Computed values

Au₃Ga₄Al₂ (space group P3̄m1, no. 164), (101̄2) surface by DFT (r2SCAN) → work function 4.49 eV
Mg₃CdZn₂O₆ (space group C222, no. 21), neutral Zn vacancy defect (Vac_Zn), 48 atoms per supercell by r2SCAN+D3(BJ)-ATM → net spin moment of the cell 2 μB, largest spin moment on one atom 0.476 μB
In₂Te₂S (space group Imm2, no. 44) by r2SCAN and r2SCAN+rVV10 (remark: signs depend on the cell's orientation) → Pockels coefficient (r51) 11.7 pm/V, Pockels coefficient (r13) 5.80 pm/V, Pockels coefficient (r23) -3.39 pm/V, Pockels coefficient (r42) -3.15 pm/V, Pockels coefficient (r33) 2.37 pm/V
BaCuAsS3 (space group Pbam) by DFT (r2SCAN) → electron effective mass 0.69 electron masses
RaGaAlO₄ (space group P321, no. 150) by DFT (r2SCAN) → energy above hull 6 meV/atom, cohesive energy 5.59 eV/atom, density 5.75 g/cm³, formation energy with spin-orbit coupling -2.842 eV/atom
PbZn4SSe4 (space group I-4m2) by DFT-PBEsol (remark: doubtful) → mean electronic relative permittivity 7.915, long-wavelength refractive index (mean over directions) 2.813
TaIrCo₄ (space group F4̄3m, no. 216) by hybrid DFT (HSE06) → magnetic moment 1.32 μB per atom
Ru(TeO₃)₂ (space group P2₁/c, no. 14) by DFT (r2SCAN) → elastic constant (C44) 36.6 GPa, elastic constant (C55) 17.5 GPa, elastic constant (C66) 13.6 GPa, elastic constant (C15) 5.7 GPa, elastic constant (C25) -0.6 GPa, elastic constant (C35) 9.4 GPa
Sc₂Zr₂O₇ (space group C2/m, no. 12), (110) surface, O-terminated, with O and Sc beneath by DFT (r2SCAN) → filled surface states above valence top 0.72 eV, tensile surface stress averaged over directions 1.9 N/m
K₃V₃O₈ (space group P3̄m1, no. 164) by r2SCAN+U → Curie Weiss temperature -26 K
B-tantalum pentoxide, Ta-site Sn (Sn_Ta) by r2SCAN with HSE06 band edges (remark: further charges may be stable) → zero phonon line (electron capture at charge 0) 3.76 eV, mean phonon energy (electron capture at charge 0) 53 meV, emission peak if radiative (electron capture at charge 0) 2.48 eV
ordered CdTe₀.₂₅Se₀.₇₅ (space group R3m, no. 160), Te-site F (F_Te) by r2SCAN+rVV10 with HSE06 band edges → transition level above valence band (+1/0) 0.90 eV, transition level below conduction band (+1/0) 0.02 eV
Cs₄Re₆(CN)₄S₉ (space group P1̄, no. 2) by r2SCAN+rVV10 shifted to the HSE06 gap → computed onset above band gap 0.12 eV, onset of direct absorption at 10 per μm 2.38 eV, direct absorption at 589 nm 0.00 per μm, efficiency of an ideal solar cell 0.5 μm thick by direct absorption 15.4 %
Y₂Zn₃Al (space group Cm, no. 8) by DFT (r2SCAN) → elastic constant (C11) 135 GPa, elastic constant (C12) 37.9 GPa, elastic constant (C13) 36.4 GPa, elastic constant (C22) 156 GPa, elastic constant (C23) 44.2 GPa, elastic constant (C33) 140 GPa
MgBeBN (space group P-3m1) by DFT (r2SCAN) → formation energy -0.80 eV per atom
TaVGeC (space group P6₃mc, no. 186) by DFT (r2SCAN) → interband ε2 (0.5 eV) 38, interband ε2 (0.75 eV) 47, interband ε2 (1 eV) 49, interband ε2 (1.25 eV) 49, interband ε2 (1.5 eV) 26, interband ε2 (2 eV) 14
Sr4PbSe5 (space group I4/m) by rev-vdW-DF2 (remark: doubtful: it includes the strain energy of another functional's geometry) → formation energy -1.82 eV per atom
Ba10Bi7Sb3O30 (space group P-1), F on O's site, site 2i at 0.37 0.57 0.12 by r2SCAN with HSE06 band edges (remark: further charges may be stable) → transition level above valence band (+1/-1) 0.92 eV, transition level below conduction band (+1/-1) 0.53 eV
MgAu₆In (space group I4/mmm, no. 139) by DFT (r2SCAN) → interband ε2 (3 eV) 8.0, interband ε2 (5 eV) 4.4
dibarium silicide (space group Pnma, no. 62), holes in the valence band by r2SCAN+SOC (remark: The undoped crystal's own electrons and holes change the coefficient by 10 μV/K or more up to 10¹⁸ per cm³ at 300 K, up to 10¹⁹ at 600 K and up to 10²⁰ at 900 K, and the second set's often at heavier doping and lower temperature too. Those values, of which some even have their sign reversed, hang on the gap, and on giving electrons and holes the same relaxation time. r2SCAN usually makes a gap too narrow. HSE06 gives these bands a gap of 0.32 eV) → Seebeck coefficient at 600 K (doping 1e+19 per cm³) 169 μV/K, Seebeck coefficient at 600 K (doping 1e+20 per cm³) 182 μV/K, Seebeck coefficient at 600 K (doping 1e+21 per cm³) 99 μV/K
BaSbF₅ (space group Pbcm, no. 57) by DFT (r2SCAN) → rms displacement at 298 K (Ba, a) 0.100 Å, rms displacement at 298 K (Ba, b) 0.101 Å, rms displacement at 298 K (Ba, c) 0.102 Å, rms displacement at 298 K (Sb, a) 0.120 Å, rms displacement at 298 K (Sb, b) 0.120 Å, rms displacement at 298 K (Sb, c) 0.093 Å
L12 Ni₃Pd by DFT-PBEsol → density of states within about 0.2 eV of the Fermi level 1.647 states/eV per atom, mean Fermi velocity 2.582 10⁵ m/s, spin polarisation near the Fermi level -77.40 %, shear modulus (Hill average) 95.81 GPa, Young's modulus (Hill average) 250.6 GPa, elastic constant C11 299.1 GPa
hexagonal dicobalt germanide by r2SCAN+rVV10 → density of states within about 0.2 eV of the Fermi level 0.872 states/eV per atom
La2RhIn8 (space group P4/mmm) by DFT (r2SCAN) → vibrational free energy (50 K) 18 meV/atom, vibrational free energy (100 K) 11 meV/atom, vibrational free energy (200 K) -18 meV/atom, vibrational free energy (298 K) -59 meV/atom, vibrational free energy (600 K) -229 meV/atom, vibrational free energy (1000 K) -514 meV/atom
SnMo6S8 (space group R-3) by DFT (r2SCAN) → mean interband ε2 from 800 to 2500 nm 6.2
Li₃ClI₂ (space group Imm2, no. 44) by DFT-PBEsol (remark: without LO-TO splitting) → highest zone-center phonon 364 cm⁻¹
TaTi₃ (space group I4/mmm, no. 139), in the TaAl₃ lattice by DFT (r2SCAN) → density of states within about 0.2 eV of the Fermi level 1.333 states/eV per atom, mean Fermi velocity 2.880 10⁵ m/s, Drude plasma energy (mean over directions) 5.507 eV, Drude plasma energy (in the basal plane) 4.926 eV, Drude plasma energy (along c) 6.516 eV, resistivity times mean free path, ρλ (mean over directions) 6.321 10⁻¹⁶ Ω m²
L-antimony(III) oxyfluoride by r2SCAN+rVV10 → rms displacement along one axis at 0 K (Sb) 0.038 Å, rms displacement along one axis at 0 K (O) 0.063 Å, rms displacement along one axis at 0 K (F) 0.075 Å
rhombohedral sodium niobate (space group R3c, no. 161) by DFT (r2SCAN) → nearest neighbours (Nb–O) 1.89 Å, nearest neighbours (Na–O) 2.39 Å
zinc silicate-III (space group Pnma, no. 62), O-site F (F_O), 8d site (0.16, 0.55, 0.8), growth conditions most favorable to the defect by r2SCAN with HSE06 band edges (remark: further charges may be stable) → formation energy with Fermi level in mid gap -0.03 eV
Cu5Si (space group Amm2) by DFT (r2SCAN) → volume 11.6 Å³ per atom
Ba2CuSi2O7 (space group P-421m) by DFT (r2SCAN) → highest phonon frequency 1040 cm-1, highest longitudinal phonon frequency at gamma 1040 cm-1, mean phonon frequency 396 cm-1, Debye temperature of the mean phonon frequency 760 K, widest phonon gap 173 cm-1, zero point energy 73.7 meV/atom